Simulation summary

## half-Heusler GePtTi (F-43m)
HSE06 results
calculated direct gap E_g,dir: 2.622 eV

## Sr3Fe4O8Cl2 (C2/m)
r2SCAN results
ρ_calc: 4.29 g cm⁻³
decomposition energy (negative if stable): 54 meV/atom
cohesive energy E_c: 5.14 eV per atom